DFT-r2SCAN gives Sc4CoRu [I422] a distance to the convex hull of 68 meV per atom, a cohesive energy of 4.81 eV/atom, a N(E$_F$) of 0.85 per eV per atom, a Sommerfeld constant without mass enhancement of 12.06 mJ/(mol K²) and a ρ of 4.90 g/cm^3.
DFT-r2SCAN predicts that triclinic Ti$_3$Ta$_4$W$_2$ [P$\bar{1}$] has a distance to the convex hull of 48 meV per atom, a cohesive energy of 6.87 eV/atom, a N(E$_F$) of 1.10 per eV per atom, a Sommerfeld constant without mass enhancement of 23.40 mJ/(mol K²), a ρ of 13.3 g/cm^3 and a formation energy with SOC of -0.004 eV/atom.
DFT-r2SCAN gives Ta2NbRu [P4/mmm] a distance to the convex hull of 0.0 meV per atom, a cohesive energy of 7.47 eV/atom, a N(E$_F$) of 0.44 per eV per atom, a Sommerfeld constant without mass enhancement of 4.12 mJ/(mol K²), a ρ of 13.87 g/cm^3 and a formation energy with SOC of -0.320 eV/atom.
r2SCAN+rVV10 predicts that orthorhombic La$_4$BiAs$_2$ [Cmcm] has a distance to the convex hull of 37 meV per atom, a cohesive energy of 5.06 eV/atom, a N(E$_F$) of 0.63 per eV per atom, a Sommerfeld constant without mass enhancement of 10.50 mJ/(mol K²), a ρ of 6.59 g/cm^3 and a formation energy with SOC of -1.407 eV/atom.
DFT-r2SCAN predicts that orthorhombic CaMg$_{12}$Zn$_5$ [Immm] has a distance to the convex hull of 78 meV per atom, a cohesive energy of 1.69 eV/atom, a N(E$_F$) of 0.39 per eV per atom, a Sommerfeld constant without mass enhancement of 16.7 mJ/(mol K²) and a ρ of 2.86 g/cm^3.
DFT-r2SCAN predicts that orthorhombic BaIn$_3$Sn [Cmcm] has a distance to the convex hull of 17 meV per atom, a cohesive energy of 2.97 eV/atom, a N(E$_F$) of 0.27 per eV per atom, a Sommerfeld constant without mass enhancement of 3.15 mJ/(mol K²), a ρ of 6.40 g/cm^3 and a formation energy with SOC of -0.476 eV/atom.
DFT-r2SCAN gives trigonal Mg$_7$Au$_2$ [P$\bar{3}$m1] a distance to the convex hull of 75 meV per atom, a cohesive energy of 2.40 eV/atom, a N(E$_F$) of 0.28 per eV per atom, a Sommerfeld constant without mass enhancement of 5.94 mJ/(mol K²), a ρ of 5.24 g/cm^3 and a formation energy with SOC of -0.322 eV/atom.
DFT-r2SCAN predicts that cubic RuPdCuGe [F$\bar{4}$3m] has a distance to the convex hull of 96 meV per atom, a cohesive energy of 4.71 eV/atom, a N(E$_F$) of 0.42 per eV per atom, a Sommerfeld constant without mass enhancement of 3.92 mJ/(mol K²) and a ρ of 10.7 g/cm^3.
DFT-r2SCAN predicts that Pd3Au2Al2 [C2/m] has a distance to the convex hull of 77 meV per atom, a cohesive energy of 4.32 eV/atom, a N(E$_F$) of 0.30 per eV per atom, a Sommerfeld constant without mass enhancement of 5.04 mJ/(mol K²), a ρ of 11.72 g/cm^3 and a formation energy with SOC of -0.565 eV/atom.
DFT-r2SCAN predicts that orthorhombic Nb$_3$Mo$_2$Mn [Cmmm] has a distance to the convex hull of 57 meV per atom, a cohesive energy of 5.68 eV/atom, a N(E$_F$) of 0.65 per eV per atom, a Sommerfeld constant without mass enhancement of 9.18 mJ/(mol K²) and a ρ of 8.88 g/cm^3.
DFT-r2SCAN predicts that tetragonal Cu$_2$SbSe$_4$ [P$\bar{4}$2m] has a distance to the convex hull of 65 meV per atom, a cohesive energy of 3.07 eV/atom, a N(E$_F$) of 0.84 per eV per atom, a Sommerfeld constant without mass enhancement of 13.86 mJ/(mol K²), a ρ of 5.54 g/cm^3 and a formation energy with SOC of -0.153 eV/atom.
DFT-r2SCAN predicts that orthorhombic Fe$_7$Pd$_6$ [Pbam] has a distance to the convex hull of 63 meV per atom, a cohesive energy of 4.46 eV/atom, a N(E$_F$) of 0.45 per eV per atom, a Sommerfeld constant without mass enhancement of 13.8 mJ/(mol K²) and a ρ of 9.72 g/cm^3.
DFT-r2SCAN predicts that orthorhombic CaFeNb$_2$N$_4$ [Cmcm] has a distance to the convex hull of 34 meV per atom, a cohesive energy of 5.91 eV/atom, a N(E$_F$) of 0.19 per eV per atom, a Sommerfeld constant without mass enhancement of 3.52 mJ/(mol K²) and a ρ of 6.20 g/cm^3.
DFT-r2SCAN gives Sc3PdGaAl2Ge2 [Amm2] a distance to the convex hull of 6 meV per atom, a cohesive energy of 4.60 eV/atom, a N(E$_F$) of 0.40 per eV per atom, a Sommerfeld constant without mass enhancement of 8.46 mJ/(mol K²) and a ρ of 5.40 g/cm^3.
DFT-r2SCAN gives orthorhombic Tm$_2$AlSi$_2$ [Immm] a distance to the convex hull of 0.0 meV per atom, a N(E$_F$) of 0.46 per eV per atom, a Sommerfeld constant without mass enhancement of 5.40 mJ/(mol K²) and a ρ of 7.20 g/cm^3.
r2SCAN+rVV10 predicts that monoclinic Li$_3$PaPu$_2$Te$_6$ [C2/m] has a distance to the convex hull of 25 meV per atom, a cohesive energy of 4.09 eV/atom, a N(E$_F$) of 0.81 per eV per atom, a Sommerfeld constant without mass enhancement of 22.9 mJ/(mol K²), a ρ of 7.00 g/cm^3 and a formation energy with SOC of -1.213 eV/atom.
DFT-r2SCAN predicts that Ni2Ru4Pt3 [C2/m] has a distance to the convex hull of 97 meV per atom, a cohesive energy of 5.70 eV/atom, a N(E$_F$) of 0.86 per eV per atom, a Sommerfeld constant without mass enhancement of 18.18 mJ/(mol K²), a ρ of 15.14 g/cm^3 and a formation energy with SOC of 0.027 eV/atom.
DFT-r2SCAN predicts that rhombohedral Ba$_3$Pd$_8$Bi [R3m] has a distance to the convex hull of 82 meV per atom, a cohesive energy of 3.92 eV/atom, a N(E$_F$) of 0.59 per eV per atom, a Sommerfeld constant without mass enhancement of 16.7 mJ/(mol K²), a ρ of 9.58 g/cm^3 and a formation energy with SOC of -0.487 eV/atom.
DFT-r2SCAN gives NbFe4Si2 [P42/mnm] a distance to the convex hull of 120 meV per atom, a cohesive energy of 5.16 eV/atom, a N(E$_F$) of 0.72 per eV per atom, a Sommerfeld constant without mass enhancement of 11.90 mJ/(mol K²) and a ρ of 6.95 g/cm^3.
DFT-r2SCAN predicts that tetragonal ordered ZrVSn$_{0.5}$Si$_{0.5}$ [P4mm] has a distance to the convex hull of 70 meV per atom, a cohesive energy of 5.35 eV/atom, a N(E$_F$) of 0.45 per eV per atom, a Sommerfeld constant without mass enhancement of 3.15 mJ/(mol K²), a ρ of 6.58 g/cm^3 and a formation energy with SOC of -0.573 eV/atom.
DFT-r2SCAN gives Zr13Fe2 [P-1] a distance to the convex hull of 76 meV per atom, a cohesive energy of 5.52 eV/atom, a N(E$_F$) of 1.07 per eV per atom, a Sommerfeld constant without mass enhancement of 37.8 mJ/(mol K²) and a ρ of 6.67 g/cm^3.
DFT-r2SCAN gives Ag2Te [P212121] a distance to the convex hull of 8 meV per atom, a cohesive energy of 2.76 eV/atom, a N(E$_F$) of 0.013 per eV per atom, a Sommerfeld constant without mass enhancement of 0.09 mJ/(mol K²), a ρ of 8.22 g/cm^3 and a formation energy with SOC of -0.090 eV/atom. As measured, Ag2Te (P21/c) has a cohesive energy of 2.82 eV per atom (heats of formation). As measured, Ag2Te (hessite, III, monoclinic, P21/c) has a density of 8.405 g/cm³ (298 K, X-ray density). As measured, Ag2Te (monoclinic, P21/c) has a formation enthalpy of -36 kJ/mol (298 K).
DFT-r2SCAN gives GdPdHg [P-62m] a distance to the convex hull of 0.0 meV per atom, a cohesive energy of 3.59 eV/atom, a N(E$_F$) of 0.63 per eV per atom, a Sommerfeld constant without mass enhancement of 4.44 mJ/(mol K²), a ρ of 11.77 g/cm^3 and a formation energy with SOC of -0.770 eV/atom.
DFT-r2SCAN gives monoclinic Ce$_2$PrSmN$_4$ [P2/m] a distance to the convex hull of 3 meV per atom, a N(E$_F$) of 0.51 per eV per atom, a Sommerfeld constant without mass enhancement of 9.60 mJ/(mol K²), a ρ of 7.87 g/cm^3 and a total magnetisation with the Pr and Sm 4f moments omitted of 0.00 μB per formula unit.